Computed values

WN(10-10)/cubic CdS(110) | r2SCAN+rVV10 (remark: this method failed a lab check: work of separation) | work of separation W_sep 0.47 J/m2
phoenicochroite (Pb2CrO5) | r2SCAN meta-GGA | linear pressure coefficient of Eg -131 meV/GPa | calculated bandgap volume deformation potential αV 5.24 eV | calculated hydrostatic deformation potential of the lowest direct gap (dE/d ln V) 2.51 eV | inverse volume compressibility 39.9 GPa
rhombohedral LiBi2MnO6 (R3) | r2SCAN+U | AFM–PM transition temperature TN 266 K | T_ord (mean field) 516 K | Curie–Weiss temperature 510 K | bandwidth of the spin-wave dispersion 200 meV
Ba5Bi4 (Cmce) | r2SCAN+rVV10 | E(VB) − E(VB−1) 0.40 eV
monoclinic Ba2Co2ClF7 (P2_1/m) | r2SCAN+U (remark: without LO-TO splitting) | ω_max(Γ) 502 cm^-1
hexagonal WMo3Te6Se2 (P-6m2) | HSE06 hybrid DFT | calculated smallest direct gap 0.77 eV | calculated band gap with SOC 0.62 eV | calculated minimum direct band gap with spin-orbit coupling 0.62 eV
orthorhombic Rb3At2Br (Immm) | r2SCAN+rVV10 | formation enthalpy -1.66 eV/atom
β-Ga2O3, Ar diffusing interstitially, charge state 0 | RPA+ on HSE06's orbitals (remark: this method missed its lab check) | Em along [0 1 0] 0.33 eV
tetragonal TaMn2Pt9 (P4/mmm) | r2SCAN meta-GGA | G 97.3 GPa | Young's modulus of elasticity 257 GPa | Poisson's ratio ν 0.32 | density ρ 18.6 g/cc | inverse volume compressibility 242 GPa | Ranganathan–Ostoja-Starzewski anisotropy index 0.36
tetragonal V3Cr5 (P4/mmm), (110)-oriented surface, d_slab = 8.1 Å | HISS | E_vac − EF 4.86 eV
monoclinic Sm7Mn9O28 (Pm), temperature: 300 | r2SCAN+U (remark: without scattering by spins) | largest principal value of the r2SCAN+U BTE lattice thermal conductivity tensor at room temperature 2.03 W m-1 K-1 | κl,avg (300 K, isotopically pure, BTE, r²SCAN+U) 1.86 W m-1 K-1 | BTE-calculated LTC along the a axis at room temperature using r2SCAN+U 1.92 W m-1 K-1 | r2SCAN+U phonon thermal conductivity in the b direction at room temperature from the Boltzmann transport equation 1.81 W m-1 K-1 | lattice thermal conductivity along the c axis at room temperature (BTE, r2SCAN+U) 1.82 W m-1 K-1
rhombohedral ordered Mg0.5Zn0.5Se (R3m), n-type carriers | HSE06+SOC | 300 K Seebeck coefficient when doped to 1e+18 carriers per cubic centimeter -264 uV/K | 300 K Seebeck coefficient when doped to 1e+19 carriers per cubic centimeter -100 uV/K | 300 K Seebeck coefficient when doped to 1e+20 carriers per cubic centimeter -26 uV/K
SiO2(101) [P4_12_12]/Nb2O5(100) | r2SCAN+rVV10 with HSE06 band edges | valence band offset of SiO2 with respect to Nb2O5 -0.52 eV | conduction band offset of SiO2 with respect to Nb2O5 2.93 eV
orthorhombic Ca2Co4B4ON (Cmmm), under uniaxial strain of -2.4% in the [100] direction | r2SCAN meta-GGA (remark: without LO-TO splitting) | ω_max(Γ) 1149 cm^-1
Tl2YScTe4 (P2/m) | r2SCAN+rVV10 | ΔE_hull 8 meV/atom | atomisation energy per atom 4.06 eV/atom | density ρ 6.70 g/cc | ΔHf (incl. SOC) -1.114 eV/atom
MoSi2-type Cr2Al, biaxial ε∥ = -0.8%, (110) plane | HISS (remark: without LO-TO splitting) | ω_max(Γ) 465 cm^-1